We ran OFR2 on Th2CuAgP2O2 in P-4m2, no. 115 and found that its unit cell volume (Z = 1) is 129.9 Å³.
When Hf2Rh in I4/mmm, no. 139 is calculated with SevenNet-0 (machine-learned potential), the cell volume (6 atoms) is 113.5 Å³.
We ran r2SCAN+rVV10 on La3MoAs5 in P4/nmm, no. 129 and found that its volume of the unit cell (18 atoms) is 453.4 Å³.
We ran DFT-LDA on Nb6RhPt in Pm-3, no. 200 and found that its cell volume V is 131.5 Å³ and its number of atoms in the cell is 8.
We ran PET-MAD-S 1.6+D3(BJ) (machine-learned potential) on TiSi3C4 in P3m1, no. 156 and found that its conventional cell volume (Z = 2) is 173.9 Å³.
We ran DFT-LDA on Hf2NbB4 in Immm and found that its cell volume is 151.1 Å³ and its number of formula units Z is 2.
When Mn2Fe3F15 in C2, no. 5 is calculated with r2SCAN+U, the conventional cell volume is 1012 Å³ and the number of formula units Z is 4.
When MgTiN2 in I41/amd, no. 141 is calculated with PET-MAD-S 1.6 (machine-learned potential), the unit cell volume is 156.0 Å³, the number of atoms in the cell is 16 and the volume per atom is 9.752 Å³.